PBEsol run on La2BiAsO4Te2 in Amm2 finished: unit cell volume = 394.5 Å³, number of formula units Z = 2
PET-OMAD-S (machine-learned potential) run on ZnHg3SSeTe2 in Cm finished: unit cell volume = 462.4 Å³, number of formula units Z = 2, volume per atom = 28.90 Å³
PBE run on NbWCN in P3m1 finished: unit cell volume (Z = 1) = 43.29 Å³, volume per atom = 10.82 Å³
PET-OMAD-S (machine-learned potential) run on PdAuCu2Sn2 in Fmm2 finished: unit cell volume (24 atoms) = 407.2 Å³
r2SCAN run on CrMn3N in Pmn21 finished: unit cell volume (Z = 2) = 124.1 Å³
r2SCAN+rVV10 run on Li4Dy3HoTe8 in R-3m finished: unit cell volume (hexagonal axes, 48 atoms) = 1354 Å³, volume per atom = 28.21 Å³
PET-OMat-S (machine-learned potential) run on Ti4PtLi in P4/mmm finished: unit cell volume = 101.4 Å³, number of formula units Z = 1
r2SCAN run on tetragonal platinum monoxide finished: unit cell volume = 51.56 Å³, number of atoms in the cell = 4
r2SCAN run on Mg6InGa5 in C2/m finished: unit cell volume = 459.6 Å³, number of atoms in the cell = 24
r2SCAN run on ZrSiO4 (zirconium orthosilicate) in P-4m2 finished: unit cell volume = 61.78 Å³, number of formula units Z = 1
r2SCAN run on HfTa2N4 in C2/m finished: unit cell volume = 169.5 Å³, number of formula units Z = 2
HISS run on Fe3Ru4Si in I4/mmm finished: unit cell volume = 205.1 Å³, number of atoms in the cell = 16
PBEsol run on wurtzite CdSe in P63mc finished: unit cell volume = 113.0 Å³, number of formula units Z = 2, volume per atom = 28.25 Å³
r2SCAN run on CsRbNa2SeS in Imm2 finished: unit cell volume (24 atoms) = 738.3 Å³
r2SCAN+rVV10 run on Sn3SiSe4 in Pmc21 finished: unit cell volume = 414.4 Å³, number of formula units Z = 2
optB88-vdW run on Heusler LiPd2Ge finished: unit cell volume (Z = 4) = 224.6 Å³, volume per atom = 14.04 Å³
rev-vdW-DF2 run on TiSnNbS6 in P-31c finished: unit cell volume = 375.5 Å³, number of formula units Z = 2
WC run on CaMnAu2 in Fm-3m finished: unit cell volume = 308.0 Å³, number of atoms in the cell = 16
r2SCAN run on β-zinc borate phosphate finished: unit cell volume = 800.6 Å³, number of atoms in the cell = 72, volume per atom = 11.12 Å³
HSE06 run on MgCdBeZnS4 in I-4 finished: unit cell volume (Z = 2) = 323.2 Å³, volume per atom = 20.20 Å³
r2SCAN run on WCoRuIr in Pmmm finished: unit cell volume (4 atoms) = 53.76 Å³, volume per atom = 13.44 Å³
r2SCAN run on Rb6RhF12 in P-1 finished: unit cell volume = 360.4 Å³, number of formula units Z = 1
PET-OMat-S (machine-learned potential) run on MgMn6Sn6 in P6/mmm finished: unit cell volume (13 atoms) = 229.5 Å³
PBE run on DyNiC2 in Amm2 finished: unit cell volume = 97.60 Å³, number of atoms in the cell = 8